| Crystal | Symmetry | Case | Method | Remark | Result |
|---|---|---|---|---|---|
| N₅₂Si₄₈ glass (mass density 2.686 g cm⁻³) | - | - | r2SCAN+rVV10 | a learned potential made the glass; this method failed its lab check; its conductivities tend to be low | Allen-Feldman thermal conductivity (600 K) 1.50 W/(m K) |
| Cu2PSe4 | I-42m | - | DFT (r2SCAN) | - | plasma frequency 2.37 eV; rms Fermi velocity 2.16 ×10⁵ m/s; resistivity times mean free path 20.6 ×10⁻¹⁶ Ω m²; lowest plasma frequency 2.31 eV; highest plasma frequency 2.39 eV; resistivity times mean free path along best axis 20.2 ×10⁻¹⁶ Ω m² |
| Ni₄CuZn | Cmmm, No. 65 | - | DFT (r2SCAN) | - | density 9.14 g/cm³ |
| K₂Hg(NO₃)₂ | C2/m, No. 12 | - | r2SCAN + SOC | - | valence spin splitting 0.00 meV; valence spin splitting coefficient α 0.00 eV Å; conduction spin splitting 0.00 meV; conduction spin splitting coefficient α 0.00 eV Å |
| Mg₂MoO₄ | P4₁22, No. 91 | - | r2SCAN+U and HSE06 | - | highest polar longitudinal frequency 754 cm-1 |
| ordered SrMg₁.₅Zn₀.₅ | R-3m, No. 166 | - | DFT (r2SCAN) | - | unscreened plasma energy of free electrons 4.52 eV; lowest plasmon 9.93 eV; plasmonic quality −ε1/ε2 at 633 nm 2.0; sunlight absorbed by an opaque piece 25 %; daylight through a 10 nm film 48 %; width of hyperbolic range 0.00 eV |
| LaMo2Ge2C | P4/mmm | - | r2SCAN+SOC | - | density of states within about 0.2 eV of the Fermi level 0.472 states/eV per atom |
| Rb₂TeSe₄ | C2/m, No. 12 | - | r2SCAN+rVV10 shifted to the HSE06 gap | - | calculated onset above band gap 0.13 eV; onset of direct absorption at 10 per μm 2.09 eV; direct absorption at 589 nm 11 per μm; efficiency of an ideal solar cell 0.5 μm thick by direct absorption 24.5 % |
| La₂Rh₄Zn₃ | Cmce, No. 64 | - | DFT (r2SCAN) | - | nearest neighbours (Rh–Zn) 2.55 Å; nearest neighbours (La–Rh) 2.82 Å |
| ZrTaCo2Ir2Zn2 | P-4m2 | - | DFT (r2SCAN) | - | quadrupole coupling size (Co) 5.62 MHz; highest NQR line (Co) 1.14 MHz |
| C4H11NBr2 | Pnma | (101) surface | r2SCAN+rVV10 | - | surface energy 0.17 J/m² |
| LaPt₄Ga₂Al | R-3m, No. 166 | - | DFT (r2SCAN) | - | shear modulus 53.6 GPa; Young's modulus 143 GPa; Poisson ratio 0.33; density 12.7 g/cm³; hydrostatic bulk modulus 138 GPa; universal anisotropy index 0.11 |